Calculated properties

Crystal	Space group	Method	Result
Ba4LuRe2O12	R-3m	r2SCAN meta-GGA	square root of the c-axis mean-square displacement (MSD) of O at 298 K 0.095 Å; u_rms of O perpendicular to c at 298 K 0.097 Å
MgBa2SbAs	Cmc2_1	r²SCAN+rVV10	root-mean-square displacement of antimony atoms along a at 298 K 0.095 Å; root-mean-square displacement of antimony atoms along b at 298 K 0.103 Å; square root of the c-axis mean-square displacement (MSD) of Sb at 298 K 0.142 Å; root-mean-square displacement of arsenic atoms along a at 298 K 0.098 Å; root-mean-square displacement of arsenic atoms along b at 298 K 0.114 Å; square root of the c-axis mean-square displacement (MSD) of As at 298 K 0.100 Å
double perovskite TaCrCa2O6	-	r²SCAN+U	root-mean-square displacement of tantalum atoms along a at 298 K 0.052 Å; root-mean-square displacement of tantalum atoms along b at 298 K 0.051 Å; square root of the c-axis mean-square displacement (MSD) of Ta at 298 K 0.052 Å; root-mean-square displacement of oxygen atoms along a at 298 K 0.074 Å; root-mean-square displacement of oxygen atoms along b at 298 K 0.076 Å; square root of the c-axis mean-square displacement (MSD) of O at 298 K 0.076 Å
Pt2Sr3O6	C2/c	r2SCAN meta-GGA	root-mean-square displacement of oxygen atoms along a at 298 K 0.082 Å; root-mean-square displacement of oxygen atoms along b at 298 K 0.094 Å; square root of the c-axis mean-square displacement (MSD) of O at 298 K 0.078 Å
Ni2YGe2	I4/mmm	r2SCAN meta-GGA	square root of the c-axis mean-square displacement (MSD) of Y at 298 K 0.087 Å; u_rms of Y perpendicular to c at 298 K 0.075 Å; square root of the c-axis mean-square displacement (MSD) of Ni at 298 K 0.085 Å; u_rms of Ni perpendicular to c at 298 K 0.100 Å; square root of the c-axis mean-square displacement (MSD) of Ge at 298 K 0.084 Å; u_rms of Ge perpendicular to c at 298 K 0.085 Å
NaBrO2·3H2O	P-1	r²SCAN+rVV10	root-mean-square displacement of sodium atoms along a at 298 K 0.145 Å; root-mean-square displacement of sodium atoms along b at 298 K 0.154 Å; square root of the c-axis mean-square displacement (MSD) of Na at 298 K 0.156 Å; root-mean-square displacement of hydrogen atoms along a at 298 K 0.204 Å; root-mean-square displacement of hydrogen atoms along b at 298 K 0.194 Å; square root of the c-axis mean-square displacement (MSD) of H at 298 K 0.202 Å
FeMg2SbO6	R3	r²SCAN+U	square root of the c-axis mean-square displacement (MSD) of O at 298 K 0.072 Å; u_rms of O perpendicular to c at 298 K 0.067 Å
PtY2Si3	P6/mmm	r2SCAN meta-GGA	square root of the c-axis mean-square displacement (MSD) of Y at 298 K 0.071 Å; u_rms of Y perpendicular to c at 298 K 0.078 Å; square root of the c-axis mean-square displacement (MSD) of Pt at 298 K 0.086 Å; u_rms of Pt perpendicular to c at 298 K 0.062 Å; square root of the c-axis mean-square displacement (MSD) of Si at 298 K 0.098 Å; u_rms of Si perpendicular to c at 298 K 0.065 Å
K3EuV2O8	P21/m	r2SCAN meta-GGA	root-mean-square displacement of potassium atoms along a at 298 K 0.115 Å; root-mean-square displacement of potassium atoms along b at 298 K 0.165 Å; square root of the c-axis mean-square displacement (MSD) of K at 298 K 0.134 Å; root-mean-square displacement of europium atoms along a at 298 K 0.097 Å; root-mean-square displacement of europium atoms along b at 298 K 0.090 Å; square root of the c-axis mean-square displacement (MSD) of Eu at 298 K 0.084 Å
BZBP	Pmn2_1	r2SCAN meta-GGA	root-mean-square displacement of boron atoms along a at 298 K 0.073 Å; root-mean-square displacement of boron atoms along b at 298 K 0.081 Å; square root of the c-axis mean-square displacement (MSD) of B at 298 K 0.078 Å; root-mean-square displacement of phosphorus atoms along a at 298 K 0.073 Å; root-mean-square displacement of phosphorus atoms along b at 298 K 0.075 Å; square root of the c-axis mean-square displacement (MSD) of P at 298 K 0.080 Å
molybdenum monoboride	I4_1/amd	r2SCAN meta-GGA	square root of the c-axis mean-square displacement (MSD) of Mo at 298 K 0.044 Å; u_rms of Mo perpendicular to c at 298 K 0.046 Å; square root of the c-axis mean-square displacement (MSD) of B at 298 K 0.067 Å; u_rms of B perpendicular to c at 298 K 0.059 Å
P-gold(I) bromide	-	r²SCAN+rVV10	square root of the c-axis mean-square displacement (MSD) of Au at 298 K 0.167 Å; u_rms of Au perpendicular to c at 298 K 0.143 Å; square root of the c-axis mean-square displacement (MSD) of Br at 298 K 0.152 Å; u_rms of Br perpendicular to c at 298 K 0.170 Å
ZnTiB2O6	P2_1/c	r2SCAN meta-GGA	root-mean-square displacement of boron atoms along a at 298 K 0.067 Å; root-mean-square displacement of boron atoms along b at 298 K 0.075 Å; square root of the c-axis mean-square displacement (MSD) of B at 298 K 0.067 Å; root-mean-square displacement of oxygen atoms along a at 298 K 0.072 Å; root-mean-square displacement of oxygen atoms along b at 298 K 0.082 Å; square root of the c-axis mean-square displacement (MSD) of O at 298 K 0.072 Å
barium nickel niobate	P-3m1	r²SCAN+U	square root of the c-axis mean-square displacement (MSD) of Ba at 298 K 0.076 Å; u_rms of Ba perpendicular to c at 298 K 0.076 Å; square root of the c-axis mean-square displacement (MSD) of Ni at 298 K 0.067 Å; u_rms of Ni perpendicular to c at 298 K 0.066 Å; square root of the c-axis mean-square displacement (MSD) of Nb at 298 K 0.054 Å; u_rms of Nb perpendicular to c at 298 K 0.057 Å
TlFe3S2O14H6	R-3m	r²SCAN+U	square root of the c-axis mean-square displacement (MSD) of Tl at 298 K 0.098 Å; u_rms of Tl perpendicular to c at 298 K 0.131 Å; square root of the c-axis mean-square displacement (MSD) of Fe at 298 K 0.095 Å; u_rms of Fe perpendicular to c at 298 K 0.077 Å; square root of the c-axis mean-square displacement (MSD) of H at 298 K 0.183 Å; u_rms of H perpendicular to c at 298 K 0.147 Å
SrCaMnGaO5	C2	r²SCAN+U	root-mean-square displacement of oxygen atoms along a at 298 K 0.087 Å; root-mean-square displacement of oxygen atoms along b at 298 K 0.088 Å; square root of the c-axis mean-square displacement (MSD) of O at 298 K 0.087 Å
MoMg2SrN4	Pmn2_1	r2SCAN meta-GGA	root-mean-square displacement of molybdenum atoms along a at 298 K 0.059 Å; root-mean-square displacement of molybdenum atoms along b at 298 K 0.066 Å; square root of the c-axis mean-square displacement (MSD) of Mo at 298 K 0.064 Å; root-mean-square displacement of nitrogen atoms along a at 298 K 0.081 Å; root-mean-square displacement of nitrogen atoms along b at 298 K 0.089 Å; square root of the c-axis mean-square displacement (MSD) of N at 298 K 0.086 Å
CuGeAsS	R3m	r2SCAN meta-GGA	square root of the c-axis mean-square displacement (MSD) of S at 298 K 0.093 Å; u_rms of S perpendicular to c at 298 K 0.100 Å
BiGa3B4O12	R32	r2SCAN meta-GGA	square root of the c-axis mean-square displacement (MSD) of O at 298 K 0.090 Å; u_rms of O perpendicular to c at 298 K 0.074 Å
MnCs3Br5	I4/mcm	r²SCAN+U+rVV10	square root of the c-axis mean-square displacement (MSD) of Cs at 298 K 0.184 Å; u_rms of Cs perpendicular to c at 298 K 0.168 Å; square root of the c-axis mean-square displacement (MSD) of Mn at 298 K 0.138 Å; u_rms of Mn perpendicular to c at 298 K 0.168 Å; square root of the c-axis mean-square displacement (MSD) of Br at 298 K 0.187 Å; u_rms of Br perpendicular to c at 298 K 0.187 Å
ScNiSr3O6	C2/c	r²SCAN+U	root-mean-square displacement of scandium atoms along a at 298 K 0.061 Å; root-mean-square displacement of scandium atoms along b at 298 K 0.068 Å; square root of the c-axis mean-square displacement (MSD) of Sc at 298 K 0.064 Å; root-mean-square displacement of oxygen atoms along a at 298 K 0.078 Å; root-mean-square displacement of oxygen atoms along b at 298 K 0.083 Å; square root of the c-axis mean-square displacement (MSD) of O at 298 K 0.080 Å
Ni2CaTeO6	R3	r²SCAN+U	square root of the c-axis mean-square displacement (MSD) of O at 298 K 0.078 Å; u_rms of O perpendicular to c at 298 K 0.075 Å
ScAgTe2	P-42_1m	r²SCAN+rVV10	square root of the c-axis mean-square displacement (MSD) of Ag at 298 K 0.148 Å; u_rms of Ag perpendicular to c at 298 K 0.149 Å; square root of the c-axis mean-square displacement (MSD) of Sc at 298 K 0.107 Å; u_rms of Sc perpendicular to c at 298 K 0.112 Å; square root of the c-axis mean-square displacement (MSD) of Te at 298 K 0.104 Å; u_rms of Te perpendicular to c at 298 K 0.107 Å
HfCa2S4	Cmmm	r2SCAN meta-GGA	root-mean-square displacement of calcium atoms along a at 298 K 0.098 Å; root-mean-square displacement of calcium atoms along b at 298 K 0.105 Å; square root of the c-axis mean-square displacement (MSD) of Ca at 298 K 0.086 Å; root-mean-square displacement of hafnium atoms along a at 298 K 0.100 Å; root-mean-square displacement of hafnium atoms along b at 298 K 0.080 Å; square root of the c-axis mean-square displacement (MSD) of Hf at 298 K 0.081 Å
LiMgAlH6	P321	r2SCAN meta-GGA	square root of the c-axis mean-square displacement (MSD) of Li at 298 K 0.133 Å; u_rms of Li perpendicular to c at 298 K 0.126 Å; square root of the c-axis mean-square displacement (MSD) of Mg at 298 K 0.099 Å; u_rms of Mg perpendicular to c at 298 K 0.100 Å; square root of the c-axis mean-square displacement (MSD) of Al at 298 K 0.095 Å; u_rms of Al perpendicular to c at 298 K 0.087 Å
lizardite (Mg3Si2O9H4)	P31m	r²SCAN+rVV10	square root of the c-axis mean-square displacement (MSD) of O at 298 K 0.085 Å; u_rms of O perpendicular to c at 298 K 0.086 Å
CoNi2TeO6	R3	r²SCAN+U	square root of the c-axis mean-square displacement (MSD) of Ni at 298 K 0.069 Å; u_rms of Ni perpendicular to c at 298 K 0.063 Å; square root of the c-axis mean-square displacement (MSD) of Co at 298 K 0.079 Å; u_rms of Co perpendicular to c at 298 K 0.066 Å; square root of the c-axis mean-square displacement (MSD) of Te at 298 K 0.054 Å; u_rms of Te perpendicular to c at 298 K 0.051 Å
La3ONS2	C2/m	r2SCAN meta-GGA	root-mean-square displacement of lanthanum atoms along a at 298 K 0.079 Å; root-mean-square displacement of lanthanum atoms along b at 298 K 0.074 Å; square root of the c-axis mean-square displacement (MSD) of La at 298 K 0.079 Å; root-mean-square displacement of oxygen atoms along a at 298 K 0.087 Å; root-mean-square displacement of oxygen atoms along b at 298 K 0.087 Å; square root of the c-axis mean-square displacement (MSD) of O at 298 K 0.092 Å
double perovskite IrMgSm2O6	-	r2SCAN meta-GGA	root-mean-square displacement of samarium atoms along a at 298 K 0.071 Å; root-mean-square displacement of samarium atoms along b at 298 K 0.065 Å; square root of the c-axis mean-square displacement (MSD) of Sm at 298 K 0.071 Å; root-mean-square displacement of magnesium atoms along a at 298 K 0.070 Å; root-mean-square displacement of magnesium atoms along b at 298 K 0.069 Å; square root of the c-axis mean-square displacement (MSD) of Mg at 298 K 0.068 Å
GaZnPS	R3m	r2SCAN meta-GGA	square root of the c-axis mean-square displacement (MSD) of S at 298 K 0.083 Å; u_rms of S perpendicular to c at 298 K 0.088 Å
InScS3	Cmc2_1	r²SCAN+rVV10	root-mean-square displacement of sulfur atoms along a at 298 K 0.101 Å; root-mean-square displacement of sulfur atoms along b at 298 K 0.115 Å; square root of the c-axis mean-square displacement (MSD) of S at 298 K 0.103 Å
CuErBaS3	Cmcm	r2SCAN meta-GGA	root-mean-square displacement of barium atoms along a at 298 K 0.084 Å; root-mean-square displacement of barium atoms along b at 298 K 0.096 Å; square root of the c-axis mean-square displacement (MSD) of Ba at 298 K 0.130 Å; root-mean-square displacement of erbium atoms along a at 298 K 0.078 Å; root-mean-square displacement of erbium atoms along b at 298 K 0.090 Å; square root of the c-axis mean-square displacement (MSD) of Er at 298 K 0.077 Å